DFT (r2SCAN) predicts that BaMgAgGa (space group R3m) has a unit cell volume (hexagonal axes, Z = 3) of 341.0 Å³ and a volume per atom of 28.41 Å³.
HSE12s+SOC gives RuPtO₄ (space group Cmmm) a volume of the conventional unit cell (Z = 2) of 124.6 Å³.
DFT (PBEsol) predicts that NiPt₃TiSi₃ (space group Cmm2) has a cell volume V (16 atoms) of 219.6 Å³.
MACE-MPA-0 (machine-learned potential) gives Cd₂Mg₅O₇ (space group R3m) a conventional cell volume (hexagonal axes, Z = 3) of 566.1 Å³.
DFT (r2SCAN) predicts that NiAs-type MgTe has a unit-cell volume of 105.3 Å³ and a number of atoms in the cell of 4.
hybrid DFT (HSE06) predicts that LiCuAl2SeTe3 (space group P1) has a unit cell volume (8 atoms) of 215.8 Å³.
SG4 gives LaCu₂Sn₃ (space group P6/mmm) a unit cell volume (6 atoms) of 131.8 Å³.
PET-OMat-S (machine-learned potential) predicts that K2Li2HfSe4 (space group C2/m) has a unit cell volume (Z = 2) of 445.0 Å³.
r2SCAN+SOC predicts that MgLi₂SnSe₄ (space group I4̄) has a volume of the conventional unit cell (16 atoms) of 413.4 Å³.
DFT (r2SCAN) predicts that Sc₃Rh₂Pt (space group P4/mmm) (remark: doubtful: the k-mesh, or the interpolation on it, may be too coarse) has a conventional cell volume (6 atoms) of 101.7 Å³.
DFT (r2SCAN) gives TaFe6Ge6 (space group P6/mmm) a cell volume V of 176.5 Å³ and a number of atoms in the cell of 13.
LAK predicts that AgVF₆ (space group R3̄) has a volume of the unit cell (hexagonal axes) of 322.3 Å³, a number of atoms in the cell of 24 and a volume per atom of 13.43 Å³.
DFT (PBE) gives TiTaGe₂ (space group Pmm2) a cell volume (Z = 1) of 66.88 Å³.
DFT (PBEsol) gives HfPdAg (space group I4mm) a unit-cell volume (6 atoms) of 102.6 Å³ and a volume per atom of 17.10 Å³.
r2SCAN+D4 gives 413 MAX phase AlTi₄N₃ a cell volume V of 178.6 Å³ and a number of formula units Z of 2.
DFT (r2SCAN) predicts that ilmenite-type CdGeO₃ has a unit cell volume (hexagonal axes) of 339.9 Å³ and a number of formula units Z of 6.